compound & space group & method & result \\
\hline
Sn2TiSiO8 & #156 & PET-MAD-S 1.6+D3(BJ) (machine-learned potential) & cell volume (Z = 1) 289.1 Å³ \\
GaYTe3 & #36 & PET-MAD-S 1.6+D3(BJ) (machine-learned potential) & cell volume 674.9 Å³; number of atoms in the cell 20 \\
Rh2FeHf3 & #123 & DFT (r2SCAN) & cell volume 99.95 Å³; number of formula units Z 1 \\
Al3P2As & C222 & DFT (PBEsol) & cell volume 509.9 Å³; number of atoms in the cell 24 \\